Simulation summary

r²SCAN run on HfPdSb (space group Pnma, #62) finished: C11 = 174 GPa, C12 = 128 GPa, C13 = 104 GPa, C22 = 176 GPa, C23 = 126 GPa, C33 = 212 GPa
r²SCAN run on Mg2Pd4GaSn (space group R-3m, #166) finished: ρλ product along the least favorable axis = 15.8 ×10⁻¹⁶ Ω m²
r²SCAN run on TaMnRuIr (space group F-43m, #216) finished: imaginary part of the dielectric constant due to interband transitions at 0.5 eV = 43, imaginary part of the dielectric constant due to interband transitions at 0.75 eV = 33, imaginary part of the dielectric constant due to interband transitions at 1 eV = 31, imaginary part of the dielectric constant due to interband transitions at 1.25 eV = 30, imaginary part of the dielectric constant due to interband transitions at 1.5 eV = 23, imaginary part of the dielectric constant due to interband transitions at 2 eV = 19
r²SCAN run on Sc6RuPd5 (space group Cmmm), 99Ru Mössbauer spectrum finished: isomer shift at Ru nuclei with respect to a metallic Ru absorber = 0.07 mm/s, nuclear quadrupole coupling constant of ruthenium = 0.07 mm/s, Ru-site V_zz = 0.86 ×10²¹ V/m², asymmetry parameter of the electric field gradient at Ru = 0.21
MACE-MPA-0 (machine-learned potential) run on Ba2HfTaO6 (space group P4/mmm, #123), (110)-plane biaxial strain: -1% finished: cell volume per atom = 14.3 Å³/atom
r²SCAN run on YMgAg (space group P-62m, #189), dilute P solute (remark: it replaces Ag; with a chemical potential of -0.63 eV for the replaced atom) finished: enthalpy of solution from the pure element = -3.03 eV
r²SCAN run on Sr2NdSbO6 (space group P21/c, #14) finished: average net Bader charge per Sr atom = 1.62 e, average net Bader charge per Nd atom = 2.18 e, average net Bader charge per Sb atom = 3.04 e, average net Bader charge per O atom = -1.41 e
r2SCAN+rVV10 run on KLiCeBr6 (space group P-31c, #163) finished: Li–Br nearest-neighbor distance = 2.74 Å, Ce–Br nearest-neighbor distance = 2.79 Å, K–Br nearest-neighbor distance = 3.22 Å
r2SCAN with HSE06 band edges run on Cr3Ge/CdS(10-10) metal-semiconductor junction (remark: this method failed its lab check) finished: n-type SBH = 0.25 eV, p-type SBH = 1.91 eV
r²SCAN run on V3GeC (space group Cmcm, #63) finished: per-axis rms displacement of V atoms from equilibrium at 0 K = 0.039 Å, per-axis rms displacement of Ge atoms from equilibrium at 0 K = 0.036 Å, per-axis rms displacement of C atoms from equilibrium at 0 K = 0.051 Å
r2SCAN+rVV10 run on C7H15NO4 (space group P21, #4) finished: C11 = 25.1 GPa, C12 = 17.4 GPa, C13 = 12.8 GPa, C22 = 29.1 GPa, C23 = 17.9 GPa, C33 = 33.9 GPa
r²SCAN run on CaPdAl2 (space group Cmcm, #63) finished: K_0 = 60 GPa
r²SCAN run on Nb6VAl (space group Cmmm, #65) finished: density of states at the Fermi level = 0.94 per eV per atom
r2SCAN+U run on Ba2NiPtO6 (space group Fm-3m, #225) finished: mean Ba Bader volume = 20.8 Å3, mean Ni Bader volume = 8.5 Å3, mean Pt Bader volume = 10.9 Å3, mean O Bader volume = 11.7 Å3
PBEsol run on CsMg4Bi3 (space group P4/mmm, #123) finished: minimum optical phonon frequency ω_min at the Γ point (imaginary modes negative) = 40.77 1/cm
r²SCAN run on Pd9SnBi2 (space group P4/mmm) finished: density of states at the Fermi level = 0.56 per eV per atom
r2SCAN+U run on Ba4CaCu2Fe4F28 (space group C2, #5) finished: K_0 = 44 GPa
r²SCAN run on MgZnSn3O8 (space group Cm), neutral Sn vacancy (site 1 of 2), 26-atom cell finished: total spin magnetic moment of the cell = 4 μB, largest on-site spin moment = 0.729 μB
r2SCAN+rVV10 run on RbBaVS4 (space group P21/m, #11) finished: shear modulus = 10.6 GPa, Young's modulus (Y) = 26.8 GPa, Poisson's ratio = 0.27, density = 3.39 g/cm3, B = 17.9 GPa, universal anisotropy factor A_U = 1.8
r²SCAN run on LaScPt (space group P4/nmm, #129) finished: mean La Bader volume = 26.4 Å3, mean Sc Bader volume = 11.8 Å3, mean Pt Bader volume = 36.6 Å3
r²SCAN run on Co4PdIn5 (space group P4/mmm, #123) finished: electron occupation of the 4d subshell per palladium atom = 9.4, Pd 4d-band center vs. E_F (occupied states) = -3.47 eV, electron occupation of the 3d subshell per cobalt atom = 8.0, Co 3d-band center vs. E_F (occupied states) = -1.89 eV, electron occupation of the 5s subshell per indium atom = 1.0, In 5s-band center vs. E_F (occupied states) = -6.76 eV
r²SCAN run on HfV3Ga2N2 (space group P3m1) finished: K_0 = 157 GPa
r²SCAN run on La2CuN2 (space group I4/mmm) finished: average net Bader charge per La atom = 1.66 e, average net Bader charge per Cu atom = -0.02 e, average net Bader charge per N atom = -1.65 e
r2SCAN+U run on YTiSi2O7 (space group C2, #5) finished: ratio of bulk modulus to shear modulus = 2.39, longitudinal acoustic velocity = 7.96 km s⁻¹, transverse wave speed c_T = 4.13 km s⁻¹, average sound velocity = 4.62 km s⁻¹, θ_Debye = 603 K, minimum phonon thermal conductivity = 1.7 W/m·K
r2SCAN+U shifted to the HSE06 gap run on Sr2MnPdO6 (space group R-3m, #166) finished: computed absorption onset relative to the band gap = 0.05 eV, photon energy hν at the 10 per micron onset of direct absorption = 2.34 eV, absorption coefficient at 589 nm from direct transitions = 3.6 per μm, theoretical maximum power conversion efficiency of a 0.5 μm thick solar cell from direct absorption = 21.1 %
r²SCAN run on Sc3As2S (space group Immm) finished: ΔE_f = -1.80 eV atom⁻¹
r²SCAN run on CoPd7 (space group I4/mmm) finished: free-carrier plasma frequency = 5.53 eV, √⟨v_F²⟩ = 4.14 ×10⁵ m/s, minimum plasma frequency = 4.78 eV, Drude plasma energy (maximum over directions) = 5.87 eV
PBEsol run on TiSn2O4 (space group P42/mbc) finished: cell volume per atom = 15.2 Å³/atom
r²SCAN run on Ru2GeP (space group P21/c, #14) finished: unscreened free-electron (Drude) plasma energy = 1.67 eV, minimum unscreened plasma energy over polarizations = 1.49 eV, lowest plasmon energy = 22.36 eV, fraction of incident sunlight absorbed by an opaque specimen = 52 %, visible transmittance T_vis at a film thickness of 10 nm = 24 %, energy width ΔE of the hyperbolic window = 0.00 eV
PBE0 run on B1 magnesium oxide, (Vac_Mg + Vac_Mg) complex (remark: v_Mg–v_Mg(-4) may not be converged) finished: binding energy E_b for (Vac_Mg–Vac_Mg)′′′′ formed from Vac_Mg′′ + Vac_Mg′′ (positive if bound) = -1.79 eV
r²SCAN run on Y6BSe5 (space group C2/m) finished: real part of the dielectric function at 633 nm = 1.9, imaginary part of the dielectric function at 633 nm = 5.6
PET-OMat-S (machine-learned potential) run on Ca3Ni8In (space group R3m, #160) (remark: without LO-TO splitting) finished: highest-frequency Γ mode without LO–TO splitting = 261 1/cm